| Formula | Symmetry | System | Theory | V/N [Å^3/atom] |
|---|---|---|---|---|
| Au6Ag | P4/mmm | - | r²SCAN | 18.8 |
| TeP2O6F2 | P-3 | (0001) biaxial strain, ε = +2% | r2SCAN+D3(BJ) | 14.3 |
| W3Cu | Immm | - | PET-OMAD-S (machine-learned potential) | 14.8 |
| HgAu2 | Immm | - | r2SCAN+rVV10 | 18.4 |